Simulation summary

Nb<sub>4</sub>N<sub>5</sub> (space group I4/m, No. 87) (biaxially strained by +0.8% in the (001) plane) was studied in PBEsol, where its min. optical phonon freq. at Γ (imag. as negative) equals 125.9 cm⁻¹.

Within PBEsol, Rb<sub>2</sub>InBi (space group Cmcm, No. 63) is found to have a min. optical phonon freq. at Γ (imag. as negative) of -47.27 cm⁻¹.